Simulation summary

crystal	space group	experiment	functional	remark	result
amorphous Ge13Sb11Te76	-	-	r2SCAN+rVV10	a learned potential made the glass	volumetric mass density 5.649 g/cm3; E-modulus 21.219 GPa; average atomic coordination 2.548; average nearest-neighbor bond length 2.783 Å; formation energy E_f 0.060 eV atom⁻¹
AgCaAsO4	Cmcm, orthorhombic	-	r2SCAN	-	ρ_calc 4.91 g/cm3; decomposition energy (negative if stable) -5 meV/atom; cohesive energy per atom 4.58 eV atom⁻¹
TaSn2O6	P21/c, monoclinic	-	r2SCAN+rVV10	-	ρ_calc 7.63 g/cm3; decomposition energy (negative if stable) 2 meV/atom; cohesive energy per atom 5.97 eV atom⁻¹
Pd2NaTe3	R-3m, rhombohedral	-	r2SCAN	-	ρ_calc 6.12 g/cm3; decomposition energy (negative if stable) 34 meV/atom; cohesive energy per atom 3.20 eV atom⁻¹; DOS at the Fermi level 0.05 per eV per atom
WTiN3	Cm, monoclinic	-	r2SCAN	-	ρ_calc 9.14 g/cm3; cohesive energy per atom 6.43 eV atom⁻¹; DOS at the Fermi level 0.12 per eV per atom
CdTe	P42/mnm, tetragonal	CdTe (F-43m): density 5.86 g/cm³ (300 K), cohesive energy 2.06 eV per atom (heats of formation)	r2SCAN+rVV10	-	ρ_calc 5.47 g/cm3; cohesive energy per atom 2.38 eV atom⁻¹
amorphous Zr48Ti21Ga16Al15 oxide	-	-	r2SCAN+rVV10	a learned potential made the glass	density d 4.83 g/cm3
amorphous Si37Y36Al27 oxynitride with 20% N	-	-	a learned potential	-	volumetric mass density 3.769 g/cm3; number density 78.09 atoms/nm³; mean cation co-ordination number 4.988
GaInCd3As2Se2S	Cm, monoclinic	-	r2SCAN	-	ρ_calc 5.35 g/cm3; cohesive energy per atom 2.83 eV atom⁻¹
Fe4Os3Ir9	Pm-3n	-	r2SCAN	-	ρ_calc 19.11 g/cm3; decomposition energy (negative if stable) 117 meV/atom; cohesive energy per atom 6.69 eV atom⁻¹; DOS at the Fermi level 0.92 per eV per atom
Bi2Sb	R-3m, rhombohedral	density 8.886 g/cm³ (287.15 K, specific gravity of Bi-Sb alloy)	rev-vdW-DF2	-	ρ_calc 8.38 g/cm3; DOS at the Fermi level 0.19 per eV per atom
Na3Ca3P2Sb	P-62m	-	r2SCAN	-	ρ_calc 2.800 g/cm3; ⟨dNN⟩ 2.969 Å; cell parameter a 7.573 Å; lattice constant c 4.454 Å; mean distance d_avg of the 7 nearest atoms from the Ca site 3.203 Å
amorphous Se75Sb25	-	-	r2SCAN+rVV10	-	density d 4.93 g/cm3
MoTa2Si	P42/n, tetragonal	-	r2SCAN	-	ρ_calc 12.40 g/cm3; cohesive energy per atom 6.95 eV atom⁻¹; DOS at the Fermi level 0.451 per eV per atom
amorphous Si51Mg49 oxide	-	-	r2SCAN+rVV10	a learned potential made the glass	volumetric mass density 2.765 g/cm3; E-modulus 93.702 GPa; mean number of nearest neighbours around a cation 4.434; average nearest-neighbor bond length 1.843 Å; formation energy E_f -2.986 eV atom⁻¹
amorphous (HfO2)0.837(Ta2O5)0.163	-	-	r2SCAN+rVV10	a learned potential made the glass	volumetric mass density 8.980 g/cm3; E-modulus 134.717 GPa; mean number of nearest neighbours around a cation 6.250; average nearest-neighbor bond length 2.071 Å; formation energy E_f -3.509 eV atom⁻¹